DFT results

We ran r2SCAN on Li4SiS4 [Pnma] and found that its unit cell volume (Z = 4) is 652.7 Å³ and its volume per atom is 18.13 Å³.